Crystal	Symmetry	Theory	Result
monoclinic Ag2Au	C2/m	r2SCAN	states at Fermi level with spin-orbit coupling 0.27 per eV per atom
Cu3AuF8	P-1	r2SCAN shifted to the HSE06 gap	refractive index at long wavelengths 1.73; electronic permittivity 3.00; refractive index at 589 nm 1.82; birefringence at long wavelengths 0.240; birefringence at 589 nm 0.321; Abbe number 8.0